Computed values

* wurtzite GaN [P63mc], Al on Ga's site next to F on N's site: HSE06 hybrid DFT metastable transition level above valence band (+2/+1) 2.78 eV, metastable transition level below conduction band (+2/+1) 0.42 eV, metastable transition level above valence band (+1/0) 2.34 eV, metastable transition level below conduction band (+1/0) 0.86 eV
* zircon-type HfO<sub>4</sub>Si, P<sub>Si</sub>-Vac<sub>Si</sub> associate: HSE06 hybrid DFT (remark: P_Si–v_Si(-5) has rearranged away from the named sites; P_Si–v_Si(-5) may not be converged; P_Si–v_Si can rearrange into a lower defect) metastable transition level above valence band (-4/-5) 5.46 eV, metastable transition level below conduction band (-4/-5) 1.78 eV
* MgO [No. 225], Al<sub>Mg</sub>-B<sub>Mg</sub> associate: PBE0 (remark: Al_Mg–B_Mg(-3) can rearrange into a lower defect; Al_Mg–B_Mg(-3) has rearranged away from the named sites; the host may rearrange around Al_Mg–B_Mg(-3); some electrons of Al_Mg–B_Mg(-3) may be the host's own; Al_Mg–B_Mg can rearrange into a lower defect) metastable transition level above valence band (-2/-3) 6.68 eV
* rutile O<sub>2</sub>Sn [No. 136], Al<sub>Sn</sub>-Ga<sub>Sn</sub> associate: r2SCAN meta-GGA (remark: the host may rearrange around Al_Sn–Ga_Sn(+1); a lower state of Al_Sn–Ga_Sn(+1) may be missing; the host may rearrange around Al_Sn–Ga_Sn(0)) metastable transition level above valence band (+1/0) -0.19 eV
* ordered Hf<sub>0.5</sub>Zr<sub>0.5</sub>O<sub>2</sub> [No. 7], Ga<sub>Hf</sub>-Y<sub>Zr</sub> associate, ordered alloy structure: r2SCAN meta-GGA metastable transition level above valence band (0/-1) 0.62 eV, metastable transition level above valence band (-1/-2) 0.44 eV
* m-O<sub>2</sub>Zr, C<sub>O</sub>-C<sub>O</sub> associate: HSE06 hybrid DFT (remark: a level of C_O–C_O may be missing) metastable transition level above valence band (0/-1) 4.09 eV, metastable transition level below conduction band (0/-1) 1.12 eV, metastable transition level above valence band (-1/-2) 4.08 eV, metastable transition level below conduction band (-1/-2) 1.13 eV, metastable transition level above valence band (-3/-4) 3.57 eV, metastable transition level below conduction band (-3/-4) 1.64 eV
* GaInO<sub>4</sub>Zn [No. 10], Li<sub>Zn</sub>-Vac<sub>In</sub> associate, ordered alloy structure: HSE06 hybrid DFT (remark: Li_Zn–v_In can rearrange into a lower defect) metastable transition level above valence band (-2/-3) 1.43 eV, metastable transition level below conduction band (-2/-3) 1.55 eV
* cuprite Cu<sub>2</sub>O, Cl<sub>O</sub>-Na<sub>Cu</sub> associate: r2SCAN meta-GGA (remark: Cl_O–Na_Cu(-1) has rearranged away from the named sites) metastable transition level above valence band (0/-1) 0.39 eV
* wurtzite AlN [P63mc], C on N's site next to Mg on Al's site: r2SCAN meta-GGA metastable transition level above valence band (+3/+2) 0.26 eV, metastable transition level above valence band (+2/+1) 0.12 eV, metastable transition level above valence band (+1/0) -0.01 eV
* hexagonal La<sub>2</sub>O<sub>3</sub>, Al<sub>La</sub>-Ge<sub>La</sub> associate: r2SCAN meta-GGA metastable transition level above valence band (+1/0) 2.82 eV, metastable transition level above valence band (0/-1) 1.82 eV
* beta-Ga2O3 [C2/m], vacancy of Ga next to a vacancy of O: r2SCAN meta-GGA (remark: a lower state of v_Ga–v_O(+2) may be missing; v_Ga–v_O can rearrange into a lower defect) metastable transition level above valence band (+2/+1) 0.17 eV
* alpha-quartz GeO2 [P3121], P on Ge's site next to Si on Ge's site: HSE06 hybrid DFT (remark: P_Ge–Si_Ge(-1) has rearranged away from the named sites; the host may rearrange around P_Ge–Si_Ge(-1)) metastable transition level above valence band (0/-1) 4.91 eV, metastable transition level below conduction band (0/-1) 0.56 eV
* 4H-CSi, O<sub>C</sub>-S<sub>C</sub> associate: HSE06 hybrid DFT (remark: O_C–S_C(+4) may not be converged) metastable transition level above valence band (+4/+3) 1.08 eV, metastable transition level below conduction band (+4/+3) 2.06 eV
* ZB InP, Be<sub>In</sub>-Vac<sub>P</sub> associate: r2SCAN meta-GGA metastable transition level above valence band (+2/+1) 0.43 eV, metastable transition level above valence band (+1/0) 0.00 eV
* alpha-Al<sub>2</sub>O<sub>3</sub> [No. 167], C<sub>Al</sub>-Vac<sub>Al</sub> associate: HSE06 hybrid DFT (remark: C_Al–v_Al(-5) may not be converged) metastable transition level above valence band (-5/-6) 7.16 eV, metastable transition level below conduction band (-5/-6) 0.94 eV
* diamond cubic Si, H<sub>i</sub>-O<sub>i</sub> associate: HSE06 hybrid DFT metastable transition level above valence band (+1/0) 0.97 eV, metastable transition level below conduction band (+1/0) 0.17 eV, metastable transition level above valence band (0/-1) 0.45 eV, metastable transition level below conduction band (0/-1) 0.70 eV
* zircon-type O<sub>4</sub>SiZr, Vac<sub>Si</sub> defect: HSE06 hybrid DFT (remark: v_Si can rearrange into a lower defect) metastable transition level above valence band (-2/-3) 2.75 eV, metastable transition level below conduction band (-2/-3) 3.71 eV, metastable transition level above valence band (-3/-4) 2.77 eV, metastable transition level below conduction band (-3/-4) 3.68 eV
* HfO<sub>2</sub> [No. 29], Si<sub>Hf</sub>-Vac<sub>Hf</sub> associate: HSE06 hybrid DFT (remark: Si_Hf–v_Hf(-4) may not be converged) metastable transition level above valence band (-3/-4) 1.61 eV, metastable transition level below conduction band (-3/-4) 4.47 eV
* zinc-blende GaSb [No. 216], Zn<sub>Ga</sub>-Vac<sub>Sb</sub> associate: HSE06 hybrid DFT metastable transition level above valence band (+2/+1) 0.27 eV, metastable transition level below conduction band (+2/+1) 0.49 eV, metastable transition level above valence band (0/-1) 0.65 eV, metastable transition level below conduction band (0/-1) 0.10 eV